Simulation summary

HSE06 gives rhombohedral CsRbPdH<sub>2</sub> [R3m, no. 160] a calculated bandgap of 2.71 eV.
r2SCAN+rVV10 gives the (10-14) surface of ScInTe2 [R-3m] a surface energy γ of 0.41 J m-2.
r²SCAN predicts that Sr3Au3Ge2 [Cmcm] has a calculated bandgap of 0.00 eV.
r²SCAN gives the (107) surface of tetragonal Ba<sub>2</sub>Cu<sub>6</sub>P<sub>5</sub> [I4/mmm, no. 139] a surface energy γ of 0.64 J m-2.
r²SCAN gives RbH2BrF8 [C2/m] a H quadrupolar coupling magnitude of 0.255 MHz, a highest NQR transition frequency for H of 0.191 MHz, an EFG tensor eigenvalue V<sub>zz</sub> for Br of 1.43 ×10²¹ V/m², an EFG asymmetry parameter η at the Br site of 0.36, a Br quadrupolar coupling magnitude of 10.7 MHz and a highest NQR transition frequency for Br of 5.46 MHz.
r²SCAN predicts that monoclinic WO<sub>3</sub> [P2<sub>1</sub>/c, no. 14] has a F<sub>vib</sub> including zero-point energy at 50 K of 75 meV atom⁻¹, a F<sub>vib</sub> including zero-point energy at 100 K of 73 meV atom⁻¹, a F<sub>vib</sub> including zero-point energy at 200 K of 64 meV atom⁻¹, a F<sub>vib</sub> including zero-point energy at 298 K of 48 meV atom⁻¹, a F<sub>vib</sub> including zero-point energy at 600 K of -36 meV atom⁻¹ and a F<sub>vib</sub> including zero-point energy at 1000 K of -201 meV atom⁻¹.
HSE06 predicts that the (010) surface of In3Al2N3P2 [Cm] (7.2 Å film) has a calculated bandgap of 1.77 eV.
r²SCAN predicts that hexagonal YF<sub>3</sub> [P6<sub>3</sub>/m, no. 176] has a phonon cutoff frequency of 483 cm^-1, a highest LO phonon frequency at Γ of 483 cm^-1, an average phonon wavenumber of 281 cm^-1, a Debye temperature from the mean phonon frequency of 538 K, a largest gap in the vibrational density of states (VDOS) of 30 cm^-1 and a ZPE of 52.2 meV atom⁻¹.